cubic BiPdF$_6$ [Fm$\bar{3}$m]
functional: r²SCAN
DOS at the Fermi level: 0.21 per eV per atom

Ni7Sn [Fm-3m]
functional: r²SCAN
net spin magnetic moment including spin–orbit interaction: 3.50 μB per formula unit

rhombohedral K$_2$TlPu$_3$O$_{12}$ [R$\bar{3}$m]
functional: r²SCAN+U
magnetization: 0.037 T

ZrBr2Cl6 [C2/c]
functional: r²SCAN+rVV10
density-of-states mass of conduction electrons: 7.5 mₑ
electron effective density of states (Nc) at 300 K: 5.1e+20 cm⁻³
energy separation to the next conduction band: 0.00 eV
hole effective mass: 4.7 mₑ
density of states effective mass of holes: 4.7 mₑ
hole effective density of states (Nv) at 300 K: 2.5e+20 cm⁻³

m-HfO$_2$, magnesium in an interstitial position
functional: DD-RSH-CAM
remark: further charges may be stable
(2+/+) thermodynamic transition level above the valence band edge: 5.82 eV
(2+/+) thermodynamic transition level below the conduction band edge: 1.04 eV
(+/0) thermodynamic transition level above the valence band edge: 5.84 eV
(+/0) thermodynamic transition level below the conduction band edge: 1.02 eV

hexagonal YZnGa [P6$_3$/mmc]
functional: r²SCAN
spectral width of the hyperbolic regime: 0.06 eV
average imaginary part of the interband relative permittivity (800–2500 nm): 35

trigonal SnGeAsP [P3m1]
functional: HSE06
calculated smallest valence-to-conduction band separation at the same k-point: 0.84 eV
calculated electronic band gap E$_g$ with SOC included: 0.09 eV
calculated min. direct gap (incl. SOC): 0.80 eV

ScPt2In7 [I4/mmm], (116) surface
functional: r²SCAN
work function Φ: 4.26 eV

L12 MgAl$_3$
functional: r²SCAN
R at λ = 450 nm: 88 %
R at λ = 550 nm: 87 %
R at λ = 633 nm: 85 %
R at λ = 650 nm: 83 %

BaGe6 [Cmcm]
functional: r²SCAN
magnetization M: 0.00 μ_B/atom

orthorhombic BaCdGeTe$_4$ [Ama2]
functional: r²SCAN+rVV10
magnetization M: 0.00 μ_B/atom

monoclinic Ba$_2$AgZn$_6$Al [C2/m]
functional: r²SCAN
lightness in the CIE L*a*b* color space: 83
color coordinate a*: 4
b*: 5
metric chroma C*$_{ab}$: 6

a-Al$_{42.86}$O$_{42.86}$N$_{14.29}$, carbon-on-oxygen substitution, mean over sites
functional: HSE06
remark: this method missed its lab check in oxides; a learned potential made the glass
vertical defect level above E$_v$, charge state -1 to 0: 0.77 eV
unrelaxed charge transition level, energy below E$_{CBM}$, -1 → 0 in the -1 geometry: 3.78 eV
vertical defect level above E$_v$, charge state -2 to -1: 1.57 eV
unrelaxed charge transition level, energy below E$_{CBM}$, -2 → -1 in the -2 geometry: 3.00 eV

YScO3/LaAl0.25Sc0.75O3 on PbTiO3(001)
functional: a dielectric-dependent hybrid with spin–orbit coupling
remark: this method failed a lab check: barrier for electrons
conduction band offset (LaAl$_{0.25}$Sc$_{0.75}$O$_3$ relative to YScO$_3$): -0.377 eV

Ba2SnBiO6 [Fm-3m], Pb substituting for Bi, 1 in 4
functional: LDA
electronic DOS in a window of about ±0.4 eV centered on the Fermi energy: 0.092 states/eV per atom

orthorhombic V$_2$CoSn [Immm]
functional: RPA@r²SCAN
formation energy: -0.12 eV/atom

a-Si$_{27}$Te$_{73}$ (at.%)
functional: r²SCAN with HSE06's shift
remark: a learned potential made the glass
refractive index at a wavelength of 1550 nm: 3.111

Sr11In7 [Fm-3m]
functional: r²SCAN
V/N: 39.3 Å3/atom

MnCr2Te6 [C2/m]
functional: r²SCAN with spin–orbit coupling
Mn orbital moment for magnetization along the b axis: 0.059 μB

SiO$_2$(001) (P4$_1$2$_1$2)/orthorhombic LaBO$_3$(101) interface
functional: r²SCAN+rVV10
work of separation: 1.98 J/m²
shortest film–substrate distance: 1.68 Å
interface dipole (ID): 4.66 eV

monoclinic AgTeO$_4$ [P2$_1$/c]
functional: r²SCAN
magnitude of the Ag spin magnetic moment with spin-orbit coupling: 0.37 μB

Ru4Zn2GaGe [P4/mmm]
functional: PBEsol
electronic DOS in a window of about ±0.4 eV centered on the Fermi energy: 0.992 states/eV per atom

orthorhombic K$_4$SnSe$_4$ [Pnma]
functional: r²SCAN
optical dielectric constant: 3.79

triclinic K$_2$B$_4$O$_7$ [P$\bar{1}$]
functional: r²SCAN
C$_{44}$: 25.1 GPa
C$_{55}$: 26.9 GPa
C$_{66}$: 25.0 GPa
C$_{14}$: -6.8 GPa
C$_{15}$: 3.0 GPa
C$_{16}$: -4.9 GPa